Computed values

| Compound | Symmetry | System | Method | Remark | Result | experiment |
|---|---|---|---|---|---|---|
| Ti5Si3 on InGaAs2(110) | - | - | r2SCAN meta-GGA | - | interfacial energy per unit area (γ_int) 0.70 J/m² | - |
| trigonal ordered W0.5Mo0.5S2 | P-3m1, No. 164 | - | r²SCAN+rVV10 | - | tungsten electric field gradient (Vzz) -17.7 ×10²¹ V/m²; W quadrupolar asymmetry parameter ηQ 0.00; molybdenum electric field gradient (Vzz) -7.80 ×10²¹ V/m²; Mo quadrupolar asymmetry parameter ηQ 0.00; Mo NQCC (absolute value) 4.15 MHz; maximum molybdenum nuclear quadrupole resonance (NQR) frequency 1.25 MHz | - |
| hexagonal Co3InSn5 | P6/mmm, No. 191 | - | r2SCAN meta-GGA | - | per-atom electron population of the occupied Sn(5s) states 1.5; normalized first moment of the occupied Sn 5s projected density of states about EF -7.48 eV; per-atom electron population of the occupied Sn(5p) states 2.6; normalized first moment of the occupied Sn 5p projected density of states about EF -3.60 eV | - |
| SrCo6As4 | P-6m2 | - | r2SCAN meta-GGA | - | ħω_p 2.07 eV; root-mean-square Fermi velocity 2.03 ×10⁵ m/s; product of electrical resistivity ρ and carrier mean free path λ 25.7 ×10⁻¹⁶ Ω m²; minimum plasma energy ħω_p 1.02 eV; maximum plasma frequency 3.27 eV; ρλ product along the best axis 10.7 ×10⁻¹⁶ Ω m² | - |
| film of Sb on GaAs(110) | - | - | r²SCAN with HSE06 band edges | this method failed a lab check: a barrier's change between two contacts on one III–V crystal; this method failed a lab check: a barrier's change between two nitrides or other such compounds on Si or Ge | n-type Schottky barrier height 0.605 eV; p-type Schottky barrier height 0.621 eV | Sb on GaAs: Schottky barrier for electrons 0.86 eV (300 K), Schottky barrier for holes 0.46 eV (p-type, 3.0 ML Ga interlayer) |
| trigonal Sb2Se5Sn2 | P-3m1, No. 164 | - | r²SCAN+rVV10 | - | Sn root mean square displacement (1D RMSD) at 0 K 0.045 Å; Sb root mean square displacement (1D RMSD) at 0 K 0.046 Å; Se root mean square displacement (1D RMSD) at 0 K 0.047 Å | - |
| monoclinic BiLuO3 | C2/c, No. 15 | - | r2SCAN meta-GGA | - | per-atom electron population of the occupied Lu(5d) states 1.2; mean energy of the filled lutetium 5d states measured from the valence band edge -2.74 eV; per-atom electron population of the occupied Lu(4f) states 14; mean energy of the filled lutetium 4f states measured from the valence band edge -1.60 eV; per-atom electron population of the occupied Bi(6s) states 1.7; mean energy of the filled bismuth 6s states measured from the valence band edge -7.92 eV | - |
| tetragonal ordered Hg0.25Mg0.75O | P-4m2, No. 115 | - | optB88-vdW | - | average electron effective mass 0.27 m0 | - |
| rhombohedral Bi2MgTe4 | R-3m, No. 166 | - | r²SCAN shifted to the HSE06 gap + SOC | - | refractive index extrapolated to infinite wavelength 4.49; high-frequency dielectric constant 20.2; RI at 589 nm 5.20; long-wavelength birefringence 0.492; optical anisotropy Δn (589 nm) 0.869; direct-transition absorption onset at α = 1 × 10⁴ cm⁻¹ 0.46 eV | - |
| Cu2GaAlSe4 | I-42m | (103) surface, ending in half a plane of Cu over Se and Ga, from the bulk band edges | r2SCAN meta-GGA | - | surface electron affinity χ 4.30 eV | - |
| In3GaO6 | Ia-3 | In 3d5/2 core level | HSE06 hybrid DFT | - | EB measured from E_VBM 439.25 eV | - |
| epsilon-Fe2N | - | - | r2SCAN meta-GGA | - | mean phonon frequency ⟨ω⟩ for Fe atoms 197 cm⁻¹; mean phonon frequency ⟨ω⟩ for N atoms 474 cm⁻¹ | - |
| monoclinic ClO6Sb3Te | Cm, No. 8 | - | HSE06 hybrid DFT | - | theoretical direct gap Eg^dir 4.01 eV; theoretical band gap with SOC 3.63 eV; theoretical smallest same-k valence-to-conduction gap with SOC 4.00 eV | - |
| CoTiS2 | Pnma | - | r2SCAN meta-GGA | - | per-atom electron population of the occupied Co(3d) states 7.8; normalized first moment of the occupied Co 3d projected density of states about EF -2.12 eV; per-atom electron population of the occupied Ti(3d) states 2.8; normalized first moment of the occupied Ti 3d projected density of states about EF -2.60 eV; per-atom electron population of the occupied S(3p) states 4.6; normalized first moment of the occupied S 3p projected density of states about EF -4.47 eV | - |
| orthorhombic AgAl4CuIr2 | C222, No. 21 | - | r2SCAN meta-GGA | - | lowest zone-centre optic mode frequency (negative when imaginary) 88.99 cm⁻¹ | - |
| TaSeS | R3m | - | r²SCAN+rVV10 | - | shortest Ta–S bond length 2.47 Å; shortest Ta–Se bond length 2.60 Å | - |
| cubic CuIrMgZr | F-43m, No. 216 | - | r2SCAN meta-GGA | - | incompressibility 146 GPa | - |
| C12H16Cs2N12O16Zn | C2/m | - | HSE06 hybrid DFT | - | theoretical direct gap Eg^dir 6.17 eV; theoretical band gap with SOC 6.17 eV | - |
| tetragonal ordered SrIn2.5Al1.5 | P-4m2, No. 115 | - | r2SCAN meta-GGA | - | real part of the dielectric function at 633 nm -2.1; imaginary part of the dielectric function at 633 nm 28 | - |
| orthorhombic C2H12F6N2Si | Pnnm, No. 58 | - | r²SCAN+rVV10 | - | elastic constant C11 30.4 GPa; elastic constant C12 15.8 GPa; elastic constant C13 11.5 GPa; elastic constant C22 28.2 GPa; elastic constant C23 15.7 GPa; elastic constant C33 19.8 GPa | - |
| orthorhombic PtO2(010)/hexagonal BN(0001) interface | - | - | r²SCAN+rVV10 with HSE06 band edges | - | valence band lineup (PtO2 measured from BN) -0.612 eV; conduction band lineup (PtO2 measured from BN) -4.02 eV | - |
| TlCl2 | I41/a | electrons | r²SCAN + SOC | - | (S²σ/τ)_max at T = 300 K 17 ×10¹⁰ W/(m K² s); (S²σ/τ)_max at T = 600 K 25 ×10¹⁰ W/(m K² s); (S²σ/τ)_max at T = 900 K 26 ×10¹⁰ W/(m K² s) | - |
| hexagonal CaGa9Mn2 | P6/mmm, No. 191 | - | r2SCAN meta-GGA | - | real part of the dielectric function at 633 nm 5.2; imaginary part of the dielectric function at 633 nm 33 | - |
| CaSnO3 | Pnma | - | LAK | - | ΔEf -2.47 eV atom⁻¹ | - |